Calculated properties

At the MS2 level, sodium silver zirconium sulfide (NaAg₃ZrS₄) (P4̄3m) shows a conventional cell volume of 225.4 Å³, a number of formula units Z of 1 and a volume per atom of 25.04 Å³.
According to r2SCAN+U, lithium iron(III) oxide (LiFeO₂) (Pnma) has a cell volume of 143.5 Å³ and a number of formula units Z of 4.
According to PET-OMAD-S+D3(BJ) (machine-learned potential), rubidium cadmium chloride (RbCdCl₃) (P6₃mc) has a cell volume of 265.1 Å³ and a number of formula units Z of 2.
According to r2SCAN, CaSi4O9 (P321) has a volume of the unit cell (42 atoms) of 456.1 Å³.
According to MACE-MPA-0 (machine-learned potential), silicon diselenide (SiSe₂) (I4̄2d) has a unit cell volume (Z = 4) of 330.4 Å³ and a volume per atom of 27.53 Å³.
According to PBE+U, rubidium lithium iron oxide (RbLi₂FeO₃) (Cmcm) has a unit cell volume of 367.4 Å³, a number of formula units Z of 4 and a volume per atom of 13.12 Å³.
At the PET-OMat-S (machine-learned potential) level, BaNiIn intermetallic (P6̄m2) shows a unit-cell volume (3 atoms) of 88.13 Å³.
According to MACE-MPA-0 (machine-learned potential), GaAu₂Cu₉ intermetallic (P3̄m1) has a unit cell volume of 159.7 Å³ and a number of formula units Z of 1.
According to r2SCAN, InGa₃PSb₃ (Pmm2) has a conventional cell volume of 223.7 Å³ and a number of formula units Z of 1.
According to HSEsol, ScZr₄ intermetallic (I4/m) has a unit-cell volume of 227.6 Å³, a number of formula units Z of 2 and a volume per atom of 22.76 Å³.
At the ωB97X level, Cd₃BeSeTe₃ (Pmm2) shows a cell volume of 242.2 Å³ and a number of atoms in the cell of 8.
At the LAK level, 1T-palladium diselenide (remark: doubtful: it relaxed to a cell whose proportions differ from the given one's by over 8%) shows a unit cell volume of 69.78 Å³, a number of atoms in the cell of 3 and a volume per atom of 23.26 Å³.
According to optB86b-vdW, LaCu₅ intermetallic (F4̄3m) has a volume of the unit cell of 367.2 Å³, a number of atoms in the cell of 24 and a volume per atom of 15.30 Å³.
At the r2SCAN level, CdRuGa intermetallic (Cmcm) (remark: doubtful) shows a unit cell volume of 207.4 Å³ and a number of formula units Z of 4.
According to r2SCAN+rVV10, Na₃OI (Pm3̄m) has a unit cell volume of 99.95 Å³, a number of atoms in the cell of 5 and a volume per atom of 19.99 Å³.
At the PET-MAD-S 1.6 (machine-learned potential) level, TaHgS2 (R-3m) shows a cell volume (hexagonal axes) of 272.8 Å³, a number of atoms in the cell of 12 and a volume per atom of 22.73 Å³.
At the r2SCAN+rVV10 level, zinc palladium oxide (ZnPdO₃) (C2/m) shows a volume of the conventional unit cell (80 atoms) of 884.0 Å³ and a volume per atom of 11.05 Å³.
According to r2SCAN, L10 iron palladium has a unit-cell volume of 27.39 Å³ and a number of formula units Z of 1.
According to Stillinger-Weber (force field), cadmium zinc telluride (CdZn₂Te₃) (P3m1) has a unit-cell volume of 180.8 Å³, a number of atoms in the cell of 6 and a volume per atom of 30.13 Å³.
At the PET-MAD-S 1.6 (machine-learned potential) level, Ti₂CN (R3̄m) shows a unit cell volume (hexagonal axes) of 118.4 Å³, a number of formula units Z of 3 and a volume per atom of 9.868 Å³.
At the r2SCAN level, ScMn2Al (I4/mmm) shows a unit cell volume of 129.9 Å³ and a number of atoms in the cell of 8.
At the PBEsol level, HfZr₃Ti₃In intermetallic (P3m1) shows a volume of the unit cell (Z = 2) of 318.1 Å³.
At the r2SCAN+rVV10 level, C12H14BiBr5N2 (P21) shows a volume of the conventional unit cell (Z = 2) of 943.2 Å³.
At the PBE level, calcium cobalt arsenide (CaCo₂As₂) (I4/mmm) shows a volume of the conventional unit cell of 166.3 Å³ and a number of atoms in the cell of 10.
According to r2SCAN+U, Li4Ni3Fe4O11 (Cm) has a volume of the conventional unit cell (44 atoms) of 390.3 Å³ and a volume per atom of 8.870 Å³.
At the r2SCAN level, Y₂Co₇ intermetallic (R3̄m) shows a volume of the conventional unit cell (hexagonal axes, 54 atoms) of 776.5 Å³.
According to r2SCAN+U, cesium scandium vanadium fluoride (CsScVF₆) (Imma) has a cell volume V of 619.2 Å³, a number of atoms in the cell of 36 and a volume per atom of 17.20 Å³.
At the PBE level, magnesium cadmium zinc telluride (Mg₂CdZnTe₄) (Cm) shows a volume of the unit cell (32 atoms) of 1076 Å³ and a volume per atom of 33.63 Å³.
According to r2SCAN+rVV10, TbVO3 (Pnma) has a cell volume (20 atoms) of 223.0 Å³.
According to r2SCAN+rVV10, Tl₂PtBrCl₅ (I4mm) has a volume of the conventional unit cell of 468.2 Å³ and a number of atoms in the cell of 18.
At the B3LYP level, inverse spinel copper ferrite (Imma) shows a volume of the unit cell (Z = 4) of 303.2 Å³.
At the PET-MAD-S 1.6 (machine-learned potential) level, Ni₂NBr (P3m1) shows a conventional cell volume (Z = 1) of 57.92 Å³ and a volume per atom of 14.48 Å³.